First-principles data

Calculations on CrZn3P4 (P21/c) with r2SCAN+rVV10 yield a cell volume (32 atoms) of 529.9 Å³ and a volume per atom of 16.56 Å³.
Calculations on Hf2OsAl3 (P63/mmc) with optPBE-vdW yield a cell volume (12 atoms) of 203.5 Å³.
Calculations on Pd8PI (P-4) with PET-OMat-S (machine-learned potential) yield a cell volume of 165.4 Å³ and a number of atoms in the cell of 10.
Calculations on CrKRbO4 (P3m1) with r²SCAN yield a cell volume (Z = 2) of 254.9 Å³ and a volume per atom of 18.21 Å³.
Calculations on Hf2Ir3 (I4/mmm) with r²SCAN (remark: doubtful) yield a cell volume (10 atoms) of 169.0 Å³ and a volume per atom of 16.90 Å³.
With r2SCAN+rVV10, we obtain for metamunirite (sodium vanadium trioxide) a cell volume of 265.0 Å³ and a number of formula units Z of 4.
Calculations on BiPd6Ce (Fm-3m) with PBE yield a cell volume (Z = 4) of 573.1 Å³ and a volume per atom of 17.91 Å³.
With PBEsol, we obtain for InV4C2Sb (P-6m2) a cell volume (8 atoms) of 105.0 Å³.
Calculations on cobalt metal (R-3m) with EAM (force field) yield a cell volume (hexagonal axes, 9 atoms) of 100.3 Å³.
Calculations on Sn2Ca8Te9 (R-3m) with r2SCANh yield a cell volume (hexagonal axes, Z = 3) of 1916 Å³.
With PBE, we obtain for AlScSi2O7 (C2) a cell volume of 235.8 Å³ and a number of atoms in the cell of 22.
With PBE, we obtain for Sc2O2Se (I4/mmm) a cell volume (10 atoms) of 150.4 Å³.